Computed values

Crystal  Symmetry  Case  Theory  Electronic DOS in a window of about ±0.2 eV centered on the Fermi energy [states/eV per atom]  Average Fermi velocity [10⁵ m/s]  Strain energy E<sub>s</sub> [meV atom⁻¹]  Stress in shear [GPa]
MgYSn2  P4/mmm  +0.75% shear strain between [001] and [110]  optB88-vdW  0.468  7.261  0.090  0.143